DFT results

r2SCAN+rVV10 gives Li5AgHg3Sb4 [P-42m] a total spin moment per formula unit of 0.00 μB. r2SCAN+rVV10 predicts that cubic Laves phase HfZn$_{2}$ has a magnetic moment per formula unit of 1.03 μB. r²SCAN predicts that PmAg4Zn2 [I4/mmm] (remark: 4f moments left out) has a total spin moment of 0.00 μB per formula unit. r²SCAN gives RbAuBr3 [I4/mmm] a magnetic moment of 0.00 μB per formula unit. r2SCAN+rVV10 gives KNaZnSiSe$_{4}$ [P4/nbm] a total magnetic moment of 0.00 μB per formula unit. r²SCAN predicts that TlYTe$_{4}$ [I4/mcm] has a magnetic moment of 0.00 μB/formula unit. GGA-PBEsol predicts that MnLi4Au [Cmmm] (remark: not the ground state) has a total magnetic moment of 0.00 μB per formula unit. r2SCAN+U gives SrMnSeO$_{6}$ [P312] a total spin moment of 0.00 μB/formula unit. r2SCAN+U+rVV10 gives KUVCl6 [P-31c] a net magnetic moment of 6.00 μB per formula unit. r2SCAN+rVV10 gives SrOsHgH6 [F-43m] a net magnetic moment of 0.00 μB/formula unit. HSE12 gives Sc3CuIn2 [P4/mmm] a net moment of 0.37 μB/formula unit. HSE gives TaCo$_{4}$Al$_{3}$ [I4/mmm] a total spin moment per formula unit of 2.51 μB. r2SCAN0 predicts that Ba$_{31}$YO$_{31}$N [C2/m] has a net moment per formula unit of 0.00 μB. r2SCANh predicts that AgPbCu$_{15}$Zn$_{7}$Sn$_{8}$S$_{32}$ [P1] has a total spin moment of 0.00 μB/formula unit. r²SCAN gives Cu$_{10}$Te$_{4}$S$_{13}$ [Cm] a total magnetic moment of 0.00 μB/formula unit. HISS predicts that WMn$_{2}$InB$_{4}$ [Pmmm] (remark: another spin order may be lower) has a net moment per formula unit of 5.9 μB. r2SCAN+rVV10 predicts that ammonium tin tribromide [Pnma] has a net magnetic moment per formula unit of 0.00 μB. r²SCAN predicts that K$_{2}$Hg$_{2}$F$_{7}$ [Cmmm] has a net magnetic moment of 1.00 μB/formula unit. r²SCAN predicts that ScRhZn [Cmcm] has a net moment of 0.00 μB/formula unit. r²SCAN predicts that MnFeCoP [F$\bar{4}$3m] has a total spin moment of 5.0 μB per formula unit. r²SCAN predicts that Ca$_{2}$IrN$_{2}$ [I4/mmm] has a magnetic moment of 0.00 μB per formula unit. r²SCAN gives TiVGeC [P$\bar{6}$m2] a total magnetic moment per formula unit of 0.00 μB. rev-vdW-DF2 predicts that PbSb$_{2}$S$_{4}$ [R$\bar{3}$m] has a net magnetic moment of 0.00 μB per formula unit. HSE predicts that BaYMn$_{4}$P$_{4}$ [P4/mmm] (remark: other calculations of this phase find no net moment) has a total spin moment per formula unit of 17.23 μB. optB86b-vdW predicts that Rb$_{2}$K$_{2}$In$_{2}$O$_{3}$ [P$\bar{1}$] has a net magnetic moment of 0.00 μB/formula unit. r²SCAN gives Mn2CuAs2O8 [P21/c] (remark: another spin order may be lower) a magnetic moment of 9.00 μB/formula unit. r²SCAN predicts that MgTaFe$_{4}$ [F$\bar{4}$3m] has a total spin moment of 7.1 μB/formula unit. r²SCAN predicts that K$_{3}$Np$_{2}$TiS$_{6}$ [C2/m] has a magnetic moment of 9.0 μB per formula unit. r²SCAN gives fluorite-type manganese difluoride a magnetic moment of 0.00 μB per formula unit. r2SCAN+rVV10 gives CuSc$_{2}$Te$_{2}$F$_{4}$ [I4mm] a net magnetic moment of 0.00 μB/formula unit. r²SCAN gives VFeRhPt [Pmmm] (remark: doubtful) a total magnetic moment of 1.68 μB/formula unit. GGA-PBEsol gives IrNi$_{3}$Co$_{6}$Al$_{2}$ [P3m1] (remark: another spin order may be lower) a magnetic moment of 10.00 μB/formula unit.